DFT results

| compound | space group | case | functional | remark | result | observed |
|---|---|---|---|---|---|---|
| LaPdMnGe2 | I-4m2 | at 20 GPa | LDA | - | density of states within about 0.2 eV of the Fermi level 0.748 states/eV per atom; largest spin moment on one atom 0.001 μB | - |
| TaRhCo2 | #123 | (100)-plane biaxial strain: -3%, cell clamped out of plane | PET-OMat-S (machine-learned potential) | - | energy relative to the unstrained cell 41.75 meV/atom; mean in-plane stress, positive in tension -17.93 GPa | - |
| LaPd4Cu2Al | #166 | - | r2SCAN | - | field gradient Vzz (La) -14.8 ×10²¹ V/m²; field gradient's asymmetry (La) 0.00; quadrupole coupling size (La) 73.5 MHz; highest NQR line (La) 15.8 MHz; field gradient Vzz (Cu) 2.32 ×10²¹ V/m²; field gradient's asymmetry (Cu) 0.00 | - |
| Nb2PdSi2 | #71 | uniaxial strain ε = +0.75% along [100] | r2SCAN | - | lowest optical phonon at the zone centre (negative if imaginary) 110.2 cm⁻¹ | - |
| ordered Hg0.25Zn0.75Te | #156 | - | r2SCAN | without LO-TO splitting | highest zone-center phonon 191 cm-1 | - |
| Li3N | P6/mmm | -2.4% biaxial strain in the (0001) plane | LDA | - | mean electronic relative permittivity 5.799; long-wavelength refractive index (mean over directions) 2.408 | unstrained Li3N (P6/mmm): refractive index = 2.12 (at 589 nm) |
| Cu2TeI2Br4 | P-1 | - | r²SCAN+rVV10 | - | computed band gap 1.28 eV | - |
| Zr3WN6 | Ibca | - | r2SCAN | - | formation energy -1.40 eV/atom | - |
| SrPbSiO4 | #19 | - | r2SCAN | - | formation energy -2.70 eV/atom | - |
| BaPdSnBi | Cmcm | - | r²SCAN+rVV10 | - | nearest neighbours (Pd–Sn) 2.70 Å; nearest neighbours (Pd–Bi) 2.73 Å; nearest neighbours (Ba–Bi) 3.63 Å | - |
| Ca3VN3 | #63 | - | r2SCAN | - | rms displacement at 298 K (Ca, a) 0.083 Å; rms displacement at 298 K (Ca, b) 0.084 Å; rms displacement at 298 K (Ca, c) 0.078 Å; rms displacement at 298 K (V, a) 0.067 Å; rms displacement at 298 K (V, b) 0.063 Å; rms displacement at 298 K (V, c) 0.065 Å | - |
| Ba3Sr2CaTe6 | C2/m | - | r²SCAN + spin-orbit coupling | - | undoped Seebeck coefficient (900 K) -301 μV/K | - |
| ordered MoSe0.5S1.5 | #187 | neutral Se vacancy defect (Vac_Se), Se-rich growth conditions | r²SCAN+rVV10 | - | unrelaxed formation energy 2.78 eV; change of net moment 0.0 μB | - |
| Tl5SbSe4 | #12 | - | r²SCAN+rVV10 | - | field gradient Vzz (Sb) -1.23 ×10²¹ V/m²; field gradient's asymmetry (Sb) 0.50; quadrupole coupling size (Sb) 16.2 MHz; highest NQR line (Sb) 4.64 MHz | - |
| BaScS2F | P4/mmm | - | PBEsol | - | hole mass (harmonic mean over directions) 0.493 m_e; shear modulus (Hill average) 47.54 GPa; Young's modulus (Hill average) 118.2 GPa; elastic constant C11 151.9 GPa; elastic constant C12 39.48 GPa | - |
| H | #194 | - | r²SCAN+rVV10 | - | bulk modulus 1 GPa | H (solid, P63/mmc): bulk modulus = 0.2 GPa |
| CuRhSiS4 | #74 | - | HSE06 | - | computed band gap 1.80 eV | - |
| Ni3P | I-4 | - | HSEsol | - | formation energy -0.55 eV/atom | formation enthalpy = -52.57 kcal/mol (298 K) |
| Mn2Ru | Cmcm | - | r2SCAN | - | mean Bader basin volume (Mn) 11.6 Å³; mean Bader basin volume (Ru) 18.1 Å³ | - |
| junction between SiGe (65.625% Ge) and SiGe (90.625% Ge), (001) orientation, at the in-plane lattice constant of Ge | - | - | HSE06 + spin-orbit coupling | - | electron barrier from the first layer into the second 0.182 eV; hole barrier from the first layer into the second -0.142 eV; computed first layer's gap 0.737 eV; computed second layer's gap 0.776 eV | - |
| Sr2Ca3Zn2 | #12 | - | r2SCAN | - | site moments (Zn) 0.15 μB | - |
| AuRhTeO6 | #163 | - | r2SCAN | - | electron mass (in the ab plane) 1.0 m_e; electron mass (along c) 1.6 m_e | - |
| tetragonal MgGeAs2(110)/tetragonal CuInSe2(110) junction | - | - | r²SCAN+rVV10 with dielectric-dependent hybrid r²SCAN band edges | not checked against measurements | valence offset (film less substrate) -0.03 eV; conduction offset (film less substrate) 0.88 eV | - |
| Sr2ReO3N | #63 | - | r2SCAN | - | field gradient Vzz (Sr) -4.01 ×10²¹ V/m²; field gradient's asymmetry (Sr) 0.03; quadrupole coupling size (Sr) 29.6 MHz; highest NQR line (Sr) 4.93 MHz; field gradient Vzz (Re) 19.2 ×10²¹ V/m²; field gradient's asymmetry (Re) 0.40 | - |